K2CeNp2S6 (C2/m) / r2SCAN+rVV10 / effective mass of electrons along the crystallographic a axis 1.1 mₑ / m_e*[010] 1.2 mₑ
monoclinic Y2O3 (C2/m) / hybrid DFT (HSE06) / calculated smallest direct gap 5.841 eV [lab value: Y2O3 (cubic, Ia-3): band gap 5.6 eV]
CaMg2Ag3 (P4/mmm) / r2SCAN+SOC / atomic volume 20.3 Å³ per atom
LuGdO4 (Cm) / TM (remark: doubtful) / electron band mass 2.47 mₑ
GeBi2Se4 (R-3m), pressurized to 1.5 GPa / DFT (r2SCAN) / calculated smallest direct gap 0.537 eV
Ba2UCu2As4 (C2/m) / r2SCAN+rVV10 / ρλ along the worst axis 133 ×10⁻¹⁶ Ω m²
Fm-3m SrF2(111) on P42/mmc PtS(101), fit 2 / r2SCAN+rVV10 / work per unit area to separate the interface into two free surfaces 0.607 J m⁻² / shortest interfacial contact distance 2.04 Å / dipole-induced potential shift at the interface -0.882 eV
Pb5S2SeTe2(010) slab (Imm2), 6.2-Å-thick slab / DFT (PBEsol) / surface electron affinity 3.22 eV
Ba3InGaSi2 (Imm2) / DFT (r2SCAN) / atomic volume 32.3 Å³ per atom
Au5Sn4(001) slab (I4/m), 6.1-Å-thick slab / DFT (PBEsol) / γ_surf 0.47 J m⁻²
Mn3VS6 (R3) / DFT (r2SCAN) / partial DOS of Mn 3d states at E_F per eV and Mn atom 0.19 / partial DOS of V 3d states at E_F per eV and V atom 0.90 / partial DOS of S 3p states at E_F per eV and S atom 0.24
C7H9Br4NTi (Aea2) / r2SCAN+rVV10 / average QTAIM atomic volume of N 12.1 Å^3 / average QTAIM atomic volume of H 6.4 Å^3 / average QTAIM atomic volume of Ti 9.3 Å^3 / average QTAIM atomic volume of C 10.2 Å^3 / average QTAIM atomic volume of Br 38.7 Å^3
Na4Np3PuS8 (R-3m) / DFT (r2SCAN) / 300 K effective density of valence-band states N_V 7.1e+19 per cm³ / separation of the two highest valence bands in the VBM spin channel 0.00 eV / ΔE to VB top of opposite spin 2.26 eV
Y4CI5 (C2/m) / r2SCAN+rVV10 / ρλ along the worst axis 416 ×10⁻¹⁶ Ω m²
Sr2CaTeO6 (P2_1/c) / Boltzmann equation in r2SCAN / r2SCAN BTE coherent share of κ_lat at 300 K 11.09 % / lattice thermal conductivity anisotropy κ_max/κ_min at 300 K (r2SCAN) 1.17 / κ_lat along the lowest-conductivity axis (T = 300 K, r²SCAN) 2.50 W/(m K) / average frequency-normalised phonon broadening at 300 K at the r2SCAN level 2.5 % / average lattice thermal conductivity at 300 K from the Boltzmann transport equation with r2SCAN 2.69 W/(m K)
high-temperature tetragonal La2NiO4 / r2SCAN+U shifted to the HSE06 gap / long-wavelength index of refraction 2.16 / ε_∞ 4.65 / index of refraction n for 589 nm light 2.21 / birefringence Δn at long wavelengths 0.087 / optical anisotropy Δn (589 nm) 0.091 / V-number 30